Computed values

Li5Hg2Sn (space group I4/mmm) / r²SCAN+rVV10 / unit cell volume 280.8 Å³ / number of formula units Z 2